DFT results

HSE06+D3(BJ) predicts that YBrCl2 [P1, No. 1] has a formation energy of -2.51 eV/atom.
GGA-PBEsol predicts that the (103) surface of Y2Fe3RhGe4 [P-4m2] (no spin) has a surface energy of 1.64 J/m2.